According to HSE06, Na2Sr3O4 [R-3m] has a theoretical smallest direct gap of 4.73 eV.
According to r²SCAN+U, Ba2CuTeO6 [Cmc21, no. 36] has a theoretical smallest direct gap of 2.07 eV.
According to r²SCAN+rVV10, LaAgZnAs2 [P3m1] has a theoretical smallest direct gap of 0.57 eV.
According to r²SCAN+U+rVV10, RbTlCoI4 [P21/m, no. 11] has a theoretical smallest direct gap of 2.44 eV and a theoretical SOC-corrected band gap of 2.24 eV.